[HSE06+D3] Pb2(BF4)F3 [Cm, #8]: volume of the unit cell (Z = 2) = 307.2 Å³
[r2SCAN+rVV10] Hg3Te2I2 [I2_13, #199]: unit cell volume (28 atoms) = 997.4 Å³
[N12] hcp Ru [P63/mmc]: conventional cell volume (2 atoms) = 26.81 Å³
[DFT (PBEsol)] intermetallic MgHfNiCu [F-43m, #216]: cell volume V = 238.8 Å³, number of formula units Z = 4